At the LDA level, rhombohedral tin lead silicide (SnPb2Si) (space group R3m) (remark: doubtful: the cell and its end members may not have kept one structure) shows an energy of mixing from SnSi3 and SnPb3 in the R3m structure of 141.3 meV/atom.